When B1 In1 Ti2 Zr1 (space group P4/mmm) is calculated with PBEsol+DMFT, the electronic specific-heat coefficient γ is 10.700 mJ/(mol K²). We ran PBEsol+DMFT on K1 Mo1 Rb2 Se4 (space group I-42m) and found that its electronic specific-heat coefficient γ is 26.616 mJ/(mol K²). We ran PBEsol+DMFT on Cr1 Pt2 V1 (space group P4/mmm) (superlattice with a 1 + 1 repeat) and found that its electronic specific-heat coefficient γ is 28.472 mJ/(mol K²). We ran PBEsol+DMFT on D022 NbAl3 (space group I4/mmm) (-0.8% biaxial strain in the (110) plane) and found that its electronic specific-heat coefficient γ is 1.592 mJ/(mol K²).